Calculated properties

K2Li2SeTe [#99], ε = +2.4% along [110], all other strain components zero by HISS -> wavenumber of the lowest-lying optical phonon at the Brillouin zone centre (negative if imaginary) 78.38 cm^-1
TiSeHI [#160] by LDA -> wavenumber of the lowest-lying optical phonon at the Brillouin zone centre (negative if imaginary) 113.0 cm^-1
BaScZn2Ge2 [#164] by MACE-MPA-0 (machine-learned potential) -> wavenumber of the lowest-lying optical phonon at the Brillouin zone centre (negative if imaginary) 60.11 cm^-1
2H-NbSe2 [P63/mmc], +4.5% shear strain between [1-100] and [0001] by r²SCAN+D3(BJ) -> wavenumber of the lowest-lying optical phonon at the Brillouin zone centre (negative if imaginary) 15.22 cm^-1
Au3Li4 [#71] by PET-OMat-S (machine-learned potential) -> wavenumber of the lowest-lying optical phonon at the Brillouin zone centre (negative if imaginary) 26.21 cm^-1
PtTe2 [#164], ε = +1% along [11-20], all other strain components zero by LDA -> wavenumber of the lowest-lying optical phonon at the Brillouin zone centre (negative if imaginary) 99.76 cm^-1
Ti2GeSSe5 [P3m1] by rVV10 -> wavenumber of the lowest-lying optical phonon at the Brillouin zone centre (negative if imaginary) 22.99 cm^-1
MgCaZn3Se5 [#44] by SevenNet-l3i5 (machine-learned potential) -> wavenumber of the lowest-lying optical phonon at the Brillouin zone centre (negative if imaginary) 37.72 cm^-1
MgHg3S2Te2 [R3m], +1% biaxial strain in the (0001) plane by r2SCAN -> wavenumber of the lowest-lying optical phonon at the Brillouin zone centre (negative if imaginary) 16.99 cm^-1
KLi6PO6 [#166] by PET-OMAD-S (machine-learned potential) -> wavenumber of the lowest-lying optical phonon at the Brillouin zone centre (negative if imaginary) 101.2 cm^-1, average lattice thermal conductivity at room temperature 7.480 W/(m K), phonon thermal conductivity κph in the plane normal to c at room temperature 7.650 W/(m K), κL along the c axis at room temperature 7.141 W/(m K), lattice thermal conductivity (κxx + κyy + κzz)/3 at room temperature with one isotope per element 7.569 W/(m K)
Cs2Na3LiSbAs [#6] by PBEsol -> wavenumber of the lowest-lying optical phonon at the Brillouin zone centre (negative if imaginary) 30.76 cm^-1
LiRhF4 [#65], -1.2% [010] uniaxial strain by r2SCAN -> wavenumber of the lowest-lying optical phonon at the Brillouin zone centre (negative if imaginary) 56.38 cm^-1